DFT results

crystal & symmetry & functional & result \\
\hline
orthorhombic LaIrNi & Imma & PBEsol+DMFT & largest lasting moment of a d shell in the paramagnet 0.087 μB; largest instantaneous moment of a d shell 1.045 μB; mass enhancement of the quasiparticles 1.245 \\
tetragonal copper(II) hexafluorotitanate (CuTiF$_6$) & I4/mmm & DFT (r2SCAN) & gap slope with pressure -54.5 meV/GPa; calculated gap slope with log volume 4.26 eV; calculated least direct gap slope with log volume 4.02 eV; log moment slope with log volume 0.07; hydrostatic bulk modulus 78.2 GPa \\